Simulation summary

| Compound | Symmetry | Theory | Remark | Result |
|---|---|---|---|---|
| D022 tantalum trialuminide | - | PBEsol | - | unit cell volume 124.8 Å³; number of formula units Z 2; volume per atom 15.60 Å³ |
| BiPb2RbCl8 | P2/m | r2SCAN+rVV10 | - | unit cell volume (Z = 1) 388.0 Å³ |
| GaAlAs2 | Pmc21 | revPBE+D3 | - | unit cell volume (8 atoms) 186.5 Å³ |
| SnZnMg2O4 | C2/m | PBEsol | doubtful: it relaxed to a cell whose proportions differ from the given one's by over 8% | unit cell volume (16 atoms) 179.2 Å³ |
| La4Cu | I4/m | PBEsol | - | unit cell volume 296.0 Å³; number of formula units Z 2 |
| AlCuAg | P3m1 | PET-MAD-S 1.6 (machine-learned potential) | - | unit cell volume 44.49 Å³; number of formula units Z 1 |
| B3 burnt lime | - | SCAN | - | unit cell volume (Z = 4) 142.0 Å³ |
| AlLa4SbSe2 | P2/m | HSE06 | - | unit cell volume 248.9 Å³; number of formula units Z 1 |
| Sb2BrClF4 | Pm | r2SCAN | - | unit cell volume (Z = 1) 190.2 Å³ |
| Si5C2Ge2Sn | R3m | r2SCAN+SOC | - | unit cell volume (hexagonal axes) 526.2 Å³; number of atoms in the cell 30; volume per atom 17.54 Å³ |
| SnMnTl4F12 | R-3m | PBEsol | - | unit cell volume (hexagonal axes, 54 atoms) 929.5 Å³ |
| RhAl31O48 | R3 | r2SCAN | - | unit cell volume (hexagonal axes) 2057 Å³; number of formula units Z 3; volume per atom 8.570 Å³ |
| BeAl2O4 (beryllium aluminium oxide) | P-3m1 | r2SCAN | - | unit cell volume (Z = 2) 114.5 Å³ |
| AlGaBSb3 | C2221 | r2SCAN | - | unit cell volume 599.8 Å³; number of atoms in the cell 24; volume per atom 24.99 Å³ |
| AgBa2As | Fm-3m | PET-MAD-S 1.6 (machine-learned potential) | - | unit cell volume 525.5 Å³; number of atoms in the cell 16 |
| MoNbW8 | P-1 | vdW-DF2 | - | unit cell volume (10 atoms) 171.7 Å³ |
| FePSe | Immm | PBEsol | - | unit cell volume 168.8 Å³; number of formula units Z 4 |
| Ta3NbN4O4 | P1 | optPBE-vdW | - | unit cell volume 131.5 Å³; number of formula units Z 1 |
| GaCo2Ge2 | P-3m1 | vdW-DF-C09 | - | unit cell volume 68.43 Å³; number of formula units Z 1 |
| Nb3Al2N | P4132 | r2SCAN | - | unit cell volume 348.2 Å³; number of atoms in the cell 24 |
| Zr4N2SbS | P-6m2 | HSE06 | - | unit cell volume (Z = 1) 127.4 Å³ |
| Ti2VMoN4 | Cm | PBE | - | unit cell volume 153.2 Å³; number of atoms in the cell 16; volume per atom 9.575 Å³ |
| WRu2Ga | P4/mmm | r2SCAN | - | unit cell volume (Z = 1) 56.23 Å³ |
| Mn2TlSbSe | I4mm | r2SCAN | - | unit cell volume 266.6 Å³; number of atoms in the cell 10 |